DFT results

## Li₆IrO₆ (R3̄, no. 148)
DFT (r2SCAN) results
m_e*: 5.80 m_0

## GaAlO₃ (Pna2₁, no. 33)
DFT (r2SCAN) results
remark: signs depend on the cell's orientation
ionic Pockels tensor component r51^ion: -0.53 pm/V
ionic Pockels tensor component r23^ion: 0.32 pm/V
ionic Pockels tensor component r33^ion: -0.09 pm/V
ionic Pockels tensor component r42^ion: -0.18 pm/V
ionic Pockels tensor component r13^ion: 0.04 pm/V

## BeAs₂ (C2/c, no. 15), S_As, Wyckoff position 8f (0.17, 0.06, 0.93), at the chemical potential limit most favorable to the defect
r2SCAN with HSE06 band edges results
E_form (E_F at midgap): 1.92 eV

## TaVO₅ (P4/n, no. 85)
DFT-PBEsol results
calculated energy gap: 1.83 eV

## GdMnB₄ (Pbam, no. 55)
DFT (r2SCAN) results
d ln M/d ln V: 0.62
bulk modulus: 188 GPa

## RbNdF₄ (Pnma, no. 62)
DFT (r2SCAN) results
m_e*: 0.66 m_0

## CdSbP (C2, no. 5), Sn_Sb, 1/8 substitution
DFT (LDA) results
calculated E_LUMO − E_HOMO: 0.000 eV

## Ba₃Si₂As₄ (C2/c, no. 15), Te_As, at (0.24, 0.43, 0.25), Wyckoff 8f
DD-RSH-CAM results
(+1/0) thermodynamic transition level above the valence band edge: 1.41 eV
(+1/0) thermodynamic transition level below the conduction band edge: 0.02 eV

## Ca2MnAl2Si4BO16 (P-1)
r2SCAN+U results
calculated energy gap: 0.26 eV

## BaAgP (0001) [P6₃/mmc]/SnSe₂ (0001) [P3̄m1]
r2SCAN+rVV10 with HSE06 band edges results
valence-band offset (BaAgP minus SnSe₂): 1.14 eV
conduction-band offset (BaAgP minus SnSe₂): 0.60 eV

## CeAgPa₂O₈ (F222, no. 22)
hybrid DFT (HSE06) results
calculated energy gap: 1.87 eV

## In0.4375Al0.1875Ga0.375As0.5Sb0.5/In0.9375Al0.0625As0.6875Sb0.3125 on InAs0.6875Sb0.3125(001)
HSE06 with spin–orbit coupling results
conduction-band offset (In₀.₉₃₇₅Al₀.₀₆₂₅As₀.₆₈₇₅Sb₀.₃₁₂₅ minus In₀.₄₃₇₅Al₀.₁₈₇₅Ga₀.₃₇₅As₀.₅Sb₀.₅): -0.358 eV
valence-band offset (In₀.₄₃₇₅Al₀.₁₈₇₅Ga₀.₃₇₅As₀.₅Sb₀.₅ minus In₀.₉₃₇₅Al₀.₀₆₂₅As₀.₆₈₇₅Sb₀.₃₁₂₅): 0.078 eV
calculated bandgap of In₀.₄₃₇₅Al₀.₁₈₇₅Ga₀.₃₇₅As₀.₅Sb₀.₅: 0.347 eV
calculated bandgap of In₀.₉₃₇₅Al₀.₀₆₂₅As₀.₆₈₇₅Sb₀.₃₁₂₅: 0.066 eV

## CoNi₆Rh₂ (C2/m, no. 12)
DFT (r2SCAN) results
ρλ along the worst axis: 11.1 ×10⁻¹⁶ Ω m²
transport spin polarisation: 25 %

## monoclinic zirconia (P2₁/c, no. 14), (C_O + Ca_Zr) complex
hybrid DFT (HSE06) results
remark: the host may rearrange around C_O–Ca_Zr(+1)
binding energy (C_O⁺³ + Ca_Zr⁻² → (C_O-Ca_Zr)⁺¹, positive if bound): 1.84 eV

## K3Mn2O8 (R-3m)
r2SCAN+U results
mass per unit volume: 2.95 g/cm3

## trigonal potassium hexafluorogermanate, holes
HSE06 with spin–orbit coupling results
remark: The holes are so heavy that they may hop rather than move in bands, which the calculation assumes
S (600 K, doping 1e+18 cm⁻³): 920 μV/K
S (600 K, doping 1e+19 cm⁻³): 722 μV/K
S (600 K, doping 1e+20 cm⁻³): 524 μV/K
S (600 K, doping 1e+21 cm⁻³): 324 μV/K

## Sr2AlWO6 (I4/mmm)
r2SCAN+U results
remark: without LO-TO splitting
highest phonon wavenumber at q = 0 (without LO–TO splitting): 876 cm^-1

## SrCaB2O5 (Pbca)
r2SCAN shifted to the HSE06 gap results
photon energy at which the direct absorption coefficient reaches 1 μm⁻¹: 7.23 eV
calculated absorption onset energy minus bandgap: 0.67 eV
photon energy at which the direct absorption coefficient reaches 10 μm⁻¹: 7.98 eV
direct absorption coefficient at 589 nm: 0.00 per μm
ideal solar cell efficiency for a 0.5 μm thick absorber with direct absorption only: 0.0 %

## CrGe₃ (P4₂/mnm, no. 136)
DFT (r2SCAN) results
mass per unit volume: 6.63 g/cm3
energy above the lowest-energy combination of other phases: 235 meV atom⁻¹
cohesive energy of the solid: 3.55 eV per atom
density of states at the Fermi energy: 0.46 per eV per atom

## Mn₃CoNi₄ (P4/mmm, no. 123), +3% (001) biaxial strain, out-of-plane dimension fixed
TASK results
average DOS within approximately ±0.2 eV of the Fermi level: 0.520 states/eV per atom
spin polarisation of the electronic states near the Fermi level: -48.89 %
highest spin moment of any atom: 3.777 μB

## LiAlSi₂O₆ (C2/c, no. 15)
DFT (r2SCAN) results
average on-site IFC (Li): 39 N/m
average on-site IFC (Al): 314 N/m
average on-site IFC (Si): 772 N/m
average on-site IFC (O): 363 N/m

## AgNbTe₂ (Cm, no. 8)
r2SCAN+rVV10 results
unscreened Drude plasma energy: 1.67 eV
minimum unscreened plasma energy over polarizations: 0.87 eV
energy of the lowest-lying plasmon: 16.96 eV
solar absorptance α_s (opaque): 59 %
luminous transmittance T_lum for a 10 nm thin film: 35 %
width of the hyperbolic region: 0.00 eV

## rhombohedral perovskite lanthanum aluminate, (F_O + Hᵢ) complex
PBE0 results
binding energy (F_O⁺¹ + Hᵢ⁺¹ → (F_O-Hᵢ)⁺², positive if bound): -0.07 eV

## ordered ZnTe₀.₈S₀.₂ (R3m, no. 160)
HSEsol results
ΔH_f: -0.61 eV per atom